formula  space group  system  method  result
Rh₇Nb  Fm-3m  -  r²SCAN with the coupling to phonons  electronic heat capacity coefficient calculated with r2SCAN, after any correction for spin-orbit interaction 23.65 mJ/(mol K²)
GaSr₄Si₃  Pmm2  -  r²SCAN with the coupling to phonons  electronic heat capacity coefficient calculated with r2SCAN, after any correction for spin-orbit interaction 5.36 mJ/(mol K²)
Ni₃CoP₈  R-3  spin-orbit: if heavy  r²SCAN with the coupling to phonons  electronic heat capacity coefficient calculated with r2SCAN, after any correction for spin-orbit interaction 12.04 mJ/(mol K²)
Al₃ReY₂  P6₃/mmc  -  Eliashberg theory (on r²SCAN's linear response, with PBEsol's spin-orbit correction)  electronic heat capacity coefficient calculated with r2SCAN, after any correction for spin-orbit interaction 6.89 mJ/(mol K²); Tc (anisotropic Eliashberg, r2SCAN, any SOC correction included) 0.0 K; electron-phonon coupling strength from r²SCAN with any correction for spin-orbit interaction 0.27; Tc from the isotropic Eliashberg equations using r2SCAN with any SOC correction applied 0.0 K; λ × mean-squared phonon energy 132 meV²; logarithmic average phonon frequency ω_log in r2SCAN, including any spin-orbit correction 17.9 meV
GaTi₃O  Cmcm  spin-orbit: if heavy  r²SCAN with the coupling to phonons  electronic heat capacity coefficient calculated with r2SCAN, after any correction for spin-orbit interaction 12.43 mJ/(mol K²)
Al₂NiTi₃O  Fd-3m  -  r²SCAN with the coupling to phonons  electronic heat capacity coefficient calculated with r2SCAN, after any correction for spin-orbit interaction 12.33 mJ/(mol K²)
Y₈P₄S₃  C2/m  -  r²SCAN with the coupling to phonons  electronic heat capacity coefficient calculated with r2SCAN, after any correction for spin-orbit interaction 23.05 mJ/(mol K²)
Sc₂SiSe  Cmcm  -  r²SCAN with the coupling to phonons  electronic heat capacity coefficient calculated with r2SCAN, after any correction for spin-orbit interaction 5.28 mJ/(mol K²)